Calculated properties

Compound	Symmetry	System	Functional	Remark	Result
AlSiO3	P-31m	holes	r2SCAN+SOC	-	highest power factor over relaxation time (with a coefficient of at least 100 microvolt per K, 300 K) 6.5 ×10¹⁰ W/(m K² s)
Ba6SbB3S12	P21/c	-	DFT (LDA)	-	energy of formation -1.5 eV/atom
Co9InSn2	P4/mmm	-	PET-OMat-S (machine-learned potential)	-	elastic constant C44 71.94 GPa; Poisson's ratio (Hill average) 0.364; longitudinal speed of sound in a polycrystal 4.685 km/s; transverse speed of sound in a polycrystal 2.164 km/s; elastic Debye temperature 307.8 K
LaMg4Zn2	Cmmm	-	DFT-r2SCAN	-	unscreened plasma energy of free electrons 4.97 eV; least unscreened plasma energy over polarisations 4.30 eV; lowest plasmon 11.50 eV; plasmonic quality −ε1/ε2 at 633 nm 0.58; sunlight absorbed by an opaque piece 30 %; daylight through a 10 nm film 23 %
RbNaYCl5	C2/c	-	r2SCAN+rVV10	-	energy above hull 61 meV/atom; cohesive energy 4.06 eV/atom; density 2.52 g/cm³
MnPtAu2	P4/mmm	-	DFT (LDA)	not the ground state	net moment 1.2 μB/atom
murdochite-type Ni6MnO8	Fm-3m	-	r2SCAN+U	-	mean on site force constant (Ni) 200 N/m; mean on site force constant (Mn) 496 N/m; mean on site force constant (O) 200 N/m
BaNbS3	Pm-3m	+1.5% biaxial strain in the (001) plane	PET-MAD-S 1.6 (machine-learned potential)	-	energy relative to the unstrained cell 4.831 meV/atom; mean in-plane stress, positive in tension 2.151 GPa
Nb2Tl	I4/mmm	-	DFT-HSE06	-	density of states within about 0.2 eV of the Fermi level 0.486 states/eV per atom; mean Fermi velocity 5.413 10⁵ m/s
CaBiO2Cl	Cmcm	fixed PbBiO2Cl cell	DFT-HSE06	-	theoretical band gap 4.6 eV
Hf2TiVO8	Pmm2	-	DFT-r2SCAN	-	density of states within about 0.4 eV of the Fermi level 0.132 states/eV per atom; spin polarisation near the Fermi level 99.15 %; largest spin moment on one atom 1.033 μB
Ti2NbMn3	P4/mmm	-	DFT-r2SCAN	-	elastic constant (C11) 290 GPa; elastic constant (C12) 54.0 GPa; elastic constant (C13) 66.8 GPa; elastic constant (C33) 254 GPa; elastic constant (C44) 60.6 GPa; elastic constant (C66) 60.0 GPa